When RuIn3 in P42/mnm is calculated with GGA-PBE, the conventional cell volume is 370.2 Å³ and the number of formula units Z is 4.
We ran r²SCAN on EuB6 in Pm-3m and found that its unit cell volume is 71.62 Å³ and its number of atoms in the cell is 7.
We ran GGA-PBE on RuO2 in P42/mnm and found that its conventional cell volume (6 atoms) is 63.78 Å³ and its volume per atom is 10.63 Å³.
When monoclinic Ag1 Au1 Na2 S2 in No. 12 is calculated with r2SCANh, the cell volume V is 331.0 Å³, the number of formula units Z is 2 and the volume per atom is 27.58 Å³.
We ran r2SCAN+rVV10 on orthorhombic I1 O2 Pb1 Sb1 in No. 63 and found that its unit-cell volume is 432.4 Å³ and its number of formula units Z is 4.
When rhombohedral Al2 As5 In3 in No. 160 is calculated with GFN1-xTB (tight binding), the conventional cell volume (hexagonal axes) is 747.2 Å³ and the number of atoms in the cell is 30.
We ran r²SCAN on rhombohedral Cu1 Mo17 N36 in No. 160 and found that its unit cell volume (hexagonal axes, 162 atoms) is 1534 Å³ and its volume per atom is 9.470 Å³.
When tetragonal In2 O6 Sr3 in No. 139 is calculated with MACE-MPA-0 (machine-learned potential), the unit cell volume (Z = 2) is 359.8 Å³.